## CoV2O4 [I41/amd], start: HSE06
DFT (HSE06) results
energy gap Eg of the HSE06 starting point for one-shot GW: 2.70 eV